compound & space group & method & compression modulus [GPa] \\
\hline
Fe2GeO5 & Pnnm, No. 58 & r²SCAN+U & 128 \\
Zr3C & R-3m, No. 166 & r2SCAN & 114 \\
TiCu4ZnGa2 & P4/mmm & r2SCAN & 138 \\
ordered Al0.25Ga0.75Y & P4/mmm, No. 123 & PBEsol & 70 \\